When Ti₂V₂CN (Imm2) is calculated with DFT (r2SCAN), the volume of the unit cell (12 atoms) is 143.9 Å³ and the volume per atom is 11.99 Å³.